Computed values

When Pu2LaTl3Se6 (C2/m, no. 12) is calculated with r²SCAN+rVV10, the number of electrons in occupied 6d states per Pu atom is 2.0, the number of electrons in occupied 5f states per Pu atom is 5.3, the occupied Pu 5f band centre relative to the VBM is -0.62 eV, the number of electrons in occupied 4p states per Se atom is 4.5 and the occupied Se 4p band centre relative to the VBM is -2.39 eV. We ran r²SCAN + spin-orbit coupling on Ti4WCo3 (P4/mmm) and found that its spin magnetisation is 0.22 T. We ran r2SCAN on BeS (P42/mnm) and found that its Vzz(Be) is -0.079 ×10²¹ V/m², its ηQ(Be) is 0.74, its abs(CQ) for Be is 0.101 MHz, its highest Be NQR frequency is 0.055 MHz, its Vzz(S) is -2.08 ×10²¹ V/m² and its ηQ(S) is 0.66. When FeZrHfSi2 (C2/m, no. 12) is calculated with r2SCAN, the abs(CQ) for Zr is 17.5 MHz, the highest Zr NQR frequency is 4.96 MHz, the Vzz(Fe) is 2.89 ×10²¹ V/m² and the ηQ(Fe) is 0.60. When CaCoIn2 (Cmcm) is calculated with vdW-DF, the DOS within ~0.2 eV of EF is 0.824 states/eV per atom. We ran r2SCAN on Ru2P2SeS (P-1, no. 2) (4/4 SL) and found that its hole effective mass (harmonic mean over directions) is 0.619 m_e. We ran HSE06 + spin-orbit coupling on hole transport in Ca4CN4 (Pnma, no. 62) and found that its thermoelectric power (TEP) at room temperature with doping of 1e+18 per cubic centimetre is 704 μV K⁻¹, its thermoelectric power (TEP) at room temperature with doping of 1e+19 per cubic centimetre is 506 μV K⁻¹, its thermoelectric power (TEP) at room temperature with doping of 1e+20 per cubic centimetre is 307 μV K⁻¹ and its thermoelectric power (TEP) at room temperature with doping of 1e+21 per cubic centimetre is 112 μV K⁻¹. When ZnPdLaCa (Amm2, no. 38) is calculated with HSE06 (remark: doubtful: it includes the strain energy of another functional's geometry), the formation energy is -0.58 eV atom⁻¹. We ran r²SCAN+U on Mn2K3O8 (R-3m, no. 166) and found that its number of electrons in occupied 3p states per K atom is 6.0, its occupied K 3p band center relative to the Fermi level is -12.56 eV, its number of electrons in occupied 3d states per Mn atom is 4.7, its occupied Mn 3d band center relative to the Fermi level is -5.73 eV, its number of electrons in occupied 2p states per O atom is 4.7 and its occupied O 2p band center relative to the Fermi level is -3.67 eV. When SnPdSrGe2 (I4mm, no. 107) is calculated with r2SCAN, the ρλ figure of merit along the worst transport axis is 20.3 ×10⁻¹⁶ Ω m². We ran r²SCAN+rVV10 on CaF2(111)/trigonal La2O3(01-11), fit 2 and found that its work per unit area to separate the interface into two free surfaces is 0.985 J/m2, its shortest nearest-neighbor distance across the interface is 2.28 Å and its interfacial dipole is 0.0329 eV. We ran r²SCAN with HSE06 band edges on Li on Hg's site in AgHg2BS4 (Pmn21) (in the growth that favours it most) and found that its formation energy in the +1 charge state with the Fermi level at the valence band maximum is 0.19 eV and its formation energy in the -1 charge state with the Fermi level at the valence band maximum is 0.93 eV.